Computed values

According to r²SCAN+rVV10, the (110) surface of BaGeSiS4 in P21/m (ending in S over S and BaGe) has a surface energy of 0.4 J/m2. At the PET-OMat-S (machine-learned potential) level, Ba2Li2CoO2Se2 in I4/mmm (remark: doubtful: it relaxed to a cell whose proportions differ from the given one's by over 8%) shows a bulk modulus of 57 GPa. At the r²SCAN shifted to the HSE06 gap level, PdPuO4 in P21/c shows a refractive index at 589 nm (nearly perpendicular to the bc plane) of 3.23, a refractive index at 589 nm (along b) of 3.68 and a refractive index at 589 nm (at 9° from c) of 5.08. According to r²SCAN, VMo5Cr4 in P4/mmm has a shear modulus of 108 GPa, a Young's modulus of 281 GPa, a Poisson ratio of 0.30, a density of 8.91 g/cm³, a hydrostatic bulk modulus of 234 GPa and a universal anisotropy index of 0.50. At the r²SCAN level, EuGd2BeO5 in P21/c shows an energy above hull of 0.0 meV/atom, a cohesive energy of 6.56 eV/atom and a density of 8.51 g/cm³. According to HSE06, BeCd4S5 in I-4 (+2.25% biaxial strain parallel to (001)) has a mean electron effective mass of 0.20 m_e. According to r²SCANh, La4Sb2O9 in P1 has a volume of 20 Å³/atom. According to HSE06+BSE, HfSiO4 in P63mc (at the lattice parameters of TiSiO4) has a binding energy of the lowest direct exciton of 1.194 eV and a refractive index at 589 nm with excitons of 1.571. According to r²SCAN, CsKMo3O10 in P-1 has an electron density of states mass of 14 m_e, an effective density of conduction states at 300 K of 1.4e+21 per cm³, a distance to the next conduction band of 0.00 eV, a hole mass of 17 m_e, a hole density of states mass of 13 m_e and an effective density of valence states at 300 K of 1.2e+21 per cm³. According to r²SCAN + spin-orbit coupling, HfZr3Fe4 in P4/mmm has a magnetic anisotropy constant of 1.17 MJ/m³ and a magnetic anisotropy energy of 0.23 meV per magnetic atom. According to r²SCAN+rVV10, CuIn5S8 in F-43m has a mean surface energy of the equilibrium shape of 0.52 J/m², a share of the equilibrium shape on its main form of face of 76 %, a flatness of the equilibrium shape of 1, an elongation of the equilibrium shape of 1, a sphericity of the equilibrium shape of 0.88 and a formation energy of a 5 nm particle of -0.655 eV per atom. According to r²SCAN+rVV10, a disordered solid solution of Bi1.889In0.111Se3 in R-3m has a mixing energy of 1.2 meV/atom, an interaction parameter of 0.060 eV per shared site, a density of 7.41 g/cm³ and a volume above Vegard's law of 0.0 %. At the r²SCAN level, W4CoB4 in C2/m shows a volume of 10 Å³/atom. According to r²SCAN+rVV10 shifted to the HSE06 gap, K4As3 in Cmcm has a calculated onset above band gap of 0.23 eV, an onset of direct absorption at 10 per μm of 0.86 eV and an efficiency of an ideal solar cell 0.5 μm thick by direct absorption of 15.7 %. At the r²SCAN level, Ni6Ga2N in P4/mmm shows an electrons per atom (filled shells, Ni 3d) of 8.8, a band centre from the Fermi level (filled shells, Ni 3d) of -2.10 eV, an electrons per atom (filled shells, Ga 4s) of 1.3, a band centre from the Fermi level (filled shells, Ga 4s) of -7.71 eV, an electrons per atom (filled shells, Ga 4p) of 2.5 and a band centre from the Fermi level (filled shells, Ga 4p) of -4.26 eV. According to r²SCAN, Ag2Zn3Al in C2/c has an interband ε2 (3 eV) of 8.3 and an interband ε2 (5 eV) of 2.7. At the HSE06 level, the Sr 3d5/2 core level of SrCa2Rh in Cmcm shows a binding energy from the Fermi level of 132.26 eV. According to r²SCAN+rVV10, P4/mmm MnIr(112) on R-3 MnTiO3(10-14) has a shortest distance across of 1.84 Å and an interface dipole of -0.0636 eV. According to r²SCAN's bands fitted to HSE06's (with spin-orbit coupling), Ba2ZnN2 in I4/mmm has a band gap of the bands used, in HSE06 with spin-orbit coupling of 1.27 eV. At the r²SCAN level, CsTa(AsO4)2 in C2/m shows an energy above hull of 0.0 meV/atom, a cohesive energy of 5.11 eV/atom, a density of 4.56 g/cm³ and a formation energy with spin-orbit coupling of -2.011 eV/atom. According to r²SCAN, the (0 2 1) facet of La6N5 in C2/m has a surface energy of 0.8 J/m2. According to HSE06, NbMo2Se2Te4 in P3m1 has a density of states within about 0.2 eV of the Fermi level of 0.397 states/eV per atom. According to r²SCAN+U, CoSbF5 in C2/c has an electrons per atom (filled shells, F 2p) of 5.7 and a band centre from the valence band top (filled shells, F 2p) of -4.12 eV. At the r²SCAN+U+rVV10 level, CuRuO4 in I41/a shows a states at the Fermi level per eV per atom of its element (Cu 3d) of 0.19, a states at the Fermi level per eV per atom of its element (Ru 4d) of 0.77 and a states at the Fermi level per eV per atom of its element (O 2p) of 0.23.